According to r2SCAN+rVV10, F-43m BN(110) on I-42m Cu2ZnGeS4(001) has a W_sep of 0.55 J/m^2, a shortest interatomic distance across the interface of 2.07 Å and an interface dipole of -0.81 eV. At the r2SCAN+rVV10 level, Heusler Co2FeGa (100) on a spinel magnesium indium sulfide (100) substrate (remark: this method failed a lab check: work of separation) shows a W_sep of 1.98 J/m^2. At the r2SCAN+rVV10 level, rutile ruthenium dioxide (101) on a monoclinic alumina (100) substrate (remark: this method failed a lab check: work of separation) shows a W_sep of 1.11 J/m^2. According to r2SCAN+rVV10, trigonal Sb2Te (0001) on a rhombohedral Bi3Se4 (0001) substrate has a W_sep of 0.40 J/m^2, a shortest interatomic distance across the interface of 3.48 Å and a contact potential difference Φ(Sb2Te) − Φ(Bi3Se4) of -0.38 eV. According to r2SCAN+rVV10, fcc aluminum (111) on a hexagonal tantalum diboride (0001) substrate, coincidence cell 4 has a W_sep of 4.03 J/m^2, a shortest interatomic distance across the interface of 2.63 Å and a contact potential difference Φ(Al) − Φ(TaB2) of -0.877 eV. At the r2SCAN+rVV10 level, tetragonal ditantalum boride (001) on a tetragonal dimolybdenum boride (001) substrate shows a W_sep of 7.40 J/m^2, a shortest interatomic distance across the interface of 1.99 Å and a contact potential difference Φ(Ta2B) − Φ(Mo2B) of 0.574 eV. At the r2SCAN+rVV10 level, cubic titanium nitride (100) on a marcasite-type nickel diantimonide (101) substrate shows a W_sep of 0.961 J/m^2, a shortest interatomic distance across the interface of 2.91 Å and a contact potential difference Φ(TiN) − Φ(NiSb2) of -1.91 eV. According to r2SCAN+rVV10, monoclinic Ba3P14 (011) on a tetragonal Ag2BaGeS4 (100) substrate has a W_sep of 0.51 J/m^2, a shortest interatomic distance across the interface of 2.53 Å and an interface dipole of -0.11 eV. At the r2SCAN+rVV10 level, TiN(001) on HfO2(210) (polar orthorhombic hafnia structure) (remark: this method failed a lab check: a work of adhesion's change between two substrates) shows a W_sep of 1.21 J/m^2, a work of adhesion (capped at twice the metal surface energy) of 1.21 J/m^2 and an angle of contact of 109 °. At the r2SCAN+rVV10 level, I-42d ZnSnAs2(110) on F-43m CdS(110) shows a W_sep of 1.30 J/m^2, a shortest interatomic distance across the interface of 2.35 Å and an interface dipole of -0.135 eV. At the r2SCAN+rVV10 level, orthorhombic TcP3 (100) on a rhombohedral alumina (11-23) substrate, coincidence cell 2 shows a W_sep of 1.01 J/m^2, a shortest interatomic distance across the interface of 1.65 Å and an interface dipole of 0.360 eV. According to r2SCAN+rVV10, zinc (0001) bonded to Zr-ended strontium zirconate (101) (remark: this method failed a lab check: a work of adhesion's change between two substrates) has a W_sep of 0.81 J/m^2, a work of adhesion (capped at twice the metal surface energy) of 0.81 J/m^2 and an angle of contact of 66 °. According to r2SCAN+rVV10, cubic lanthanum hexaboride (111) on a cubic scandium trialuminide (111) substrate has a W_sep of 2.92 J/m^2, a shortest interatomic distance across the interface of 2.32 Å and a contact potential difference Φ(LaB6) − Φ(ScAl3) of -0.416 eV. At the r2SCAN+rVV10 level, trigonal silicon nitride (10-10) on a cubic SiGe (110) substrate shows a W_sep of 2.58 J/m^2, a shortest interatomic distance across the interface of 1.77 Å and an interface dipole of 1.12 eV. According to r2SCAN+rVV10, palmierite-type barium orthovanadate (01-15) on an orthorhombic germanium monosulfide (100) substrate has a W_sep of 0.48 J/m^2, a shortest interatomic distance across the interface of 2.35 Å and an interface dipole of -0.45 eV. At the r2SCAN+rVV10 level, fcc aluminum (110) on an α-Pt2Si (112) substrate, coincidence cell 3 shows a W_sep of 3.05 J/m^2, a shortest interatomic distance across the interface of 2.46 Å and a contact potential difference Φ(Al) − Φ(Pt2Si) of -1.11 eV. At the r2SCAN+rVV10 level, fcc aluminum (100) on an antiperovskite Na3OCl (100) substrate (remark: this method failed a lab check: work of separation) shows a W_sep of 1.29 J/m^2. At the r2SCAN+rVV10 level, F-43m CdTe(110) on P-4m2 InGaSb2(112) [zincblende (110)], fit 2 shows a W_sep of 0.94 J/m^2, a shortest interatomic distance across the interface of 2.70 Å and an interface dipole of 0.06 eV. According to r2SCAN+rVV10, cubic LaRh2 (110) on a cubic aluminum phosphide (110) substrate (remark: this method failed a lab check: work of separation) has a W_sep of 2.44 J/m^2. According to r2SCAN+rVV10, cubic LuPd (100) on a tetragonal copper zinc germanium selenide (001) substrate (remark: this method failed a lab check: work of separation) has a W_sep of 2.90 J/m^2. At the r2SCAN+rVV10 level, trigonal titanium diselenide (0001) on a cubic scandium arsenide (100) substrate shows a W_sep of 0.501 J/m^2, a shortest interatomic distance across the interface of 2.98 Å and a contact potential difference Φ(TiSe2) − Φ(ScAs) of 1.07 eV. According to r2SCAN+rVV10, trigonal silicon nitride (10-10) on a monoclinic gallium oxide (100) substrate has a W_sep of 1.73 J/m^2, a shortest interatomic distance across the interface of 1.60 Å and an interface dipole of 0.481 eV. According to r2SCAN+rVV10, cubic rhodium silicide (110) on an orthorhombic lanthanum yttrium oxide (100) substrate (remark: this method failed a lab check: work of separation) has a W_sep of 1.61 J/m^2. At the r2SCAN+rVV10 level, nickel (111) bonded to potassium chloride (110) (remark: this method failed a lab check: a work of adhesion's change between two substrates) shows a W_sep of 0.54 J/m^2, a work of adhesion (capped at twice the metal surface energy) of 0.54 J/m^2 and an angle of contact of 141 °.